Simulation summary

1. Na3Cr3USe8 (R-3m): r2SCAN shifted to the HSE06 gap calculated onset above band gap 0.27 eV, onset of direct absorption at 10 per μm 1.65 eV, direct absorption at 589 nm 8.7 per μm, efficiency of an ideal solar cell 0.5 μm thick by direct absorption 24.3 %
2. LaCeMn2Sb2O2 (P4mm, tetragonal): r2SCAN shifted to the HSE06 gap calculated onset above band gap 0.32 eV, onset of direct absorption at 10 per μm 2.22 eV, direct absorption at 589 nm 2.4 per μm, efficiency of an ideal solar cell 0.5 μm thick by direct absorption 21.7 %
3. Tl3Fe2Br8 (P1, triclinic): r2SCAN+U+rVV10 shifted to the HSE06 gap calculated onset above band gap 0.06 eV, onset of direct absorption at 10 per μm 3.34 eV, direct absorption at 589 nm 0.00 per μm, efficiency of an ideal solar cell 0.5 μm thick by direct absorption 17.3 %
4. CrUI6 (C2/m, monoclinic): r2SCAN+U+rVV10 shifted to the HSE06 gap calculated onset above band gap 0.02 eV, onset of direct absorption at 10 per μm 1.63 eV, direct absorption at 589 nm 2.7 per μm, efficiency of an ideal solar cell 0.5 μm thick by direct absorption 28.4 %
5. InSn4As5 (R3m, rhombohedral): r2SCAN+rVV10 shifted to the HSE06 gap calculated onset above band gap 0.43 eV, onset of direct absorption at 10 per μm 1.64 eV, direct absorption at 589 nm 25 per μm, efficiency of an ideal solar cell 0.5 μm thick by direct absorption 16.3 %
6. Sr4AsI5 (C2/m): r2SCAN+rVV10 shifted to the HSE06 gap calculated onset above band gap 0.05 eV, onset of direct absorption at 10 per μm 3.32 eV, direct absorption at 589 nm 0.00 per μm, efficiency of an ideal solar cell 0.5 μm thick by direct absorption 9.0 %
7. Li3Y3HfSe8 (R-3m, rhombohedral): r2SCAN shifted to the HSE06 gap calculated onset above band gap 0.46 eV, onset of direct absorption at 10 per μm 3.29 eV, direct absorption at 589 nm 0.00 per μm, efficiency of an ideal solar cell 0.5 μm thick by direct absorption 10.4 %
8. C30H28CuN8O6S2 (P-1, triclinic): r2SCAN+rVV10 shifted to the HSE06 gap calculated onset above band gap 0.20 eV, onset of direct absorption at 10 per μm 4.17 eV, direct absorption at 589 nm 0.00 per μm, efficiency of an ideal solar cell 0.5 μm thick by direct absorption 4.8 %
9. Fr2SnAt2Cl2 (I4/mmm, tetragonal): r2SCAN shifted to the HSE06 gap with spin–orbit coupling calculated onset above band gap 0.00 eV, onset of direct absorption at 10 per μm 2.87 eV, direct absorption at 589 nm 4.8 per μm, efficiency of an ideal solar cell 0.5 μm thick by direct absorption 27.8 %
10. La2MnScS6 (P21/c, monoclinic): r2SCAN shifted to the HSE06 gap calculated onset above band gap 0.04 eV, onset of direct absorption at 10 per μm 1.77 eV, direct absorption at 589 nm 8.2 per μm, efficiency of an ideal solar cell 0.5 μm thick by direct absorption 25.4 %
11. Ag3PS4 (Pmn21, orthorhombic): r2SCAN shifted to the HSE06 gap calculated onset above band gap 0.43 eV, onset of direct absorption at 10 per μm 3.56 eV, direct absorption at 589 nm 0.00 per μm, efficiency of an ideal solar cell 0.5 μm thick by direct absorption 7.8 %
12. MgInTiCl6 (Cc): r2SCAN+U+rVV10 shifted to the HSE06 gap calculated onset above band gap 0.11 eV, onset of direct absorption at 10 per μm 3.19 eV, direct absorption at 589 nm 0.00 per μm, efficiency of an ideal solar cell 0.5 μm thick by direct absorption 8.8 %
13. CaCd2O3 (P-3m1, trigonal): r2SCAN shifted to the HSE06 gap calculated onset above band gap 0.84 eV, onset of direct absorption at 10 per μm 3.40 eV, direct absorption at 589 nm 0.00 per μm, efficiency of an ideal solar cell 0.5 μm thick by direct absorption 4.6 %
14. Ca2NAt (R-3m, rhombohedral): r2SCAN shifted to the HSE06 gap calculated onset above band gap 0.15 eV, onset of direct absorption at 10 per μm 3.38 eV, direct absorption at 589 nm 0.00 per μm, efficiency of an ideal solar cell 0.5 μm thick by direct absorption 8.9 %
15. SrLaCuS3 (Cmcm, orthorhombic): r2SCAN shifted to the HSE06 gap calculated onset above band gap 0.49 eV, onset of direct absorption at 10 per μm 3.85 eV, direct absorption at 589 nm 0.00 per μm, efficiency of an ideal solar cell 0.5 μm thick by direct absorption 5.7 %
16. CsFeIO6 (P312, trigonal): r2SCAN shifted to the HSE06 gap calculated onset above band gap 0.30 eV, direct absorption at 589 nm 7.2 per μm, efficiency of an ideal solar cell 0.5 μm thick by direct absorption 22.6 %